DFT results

DFT-r2SCAN gives LaYAg2 [P4/mmm] a volume of the conventional unit cell of 102.9 Å³ and a number of atoms in the cell of 4.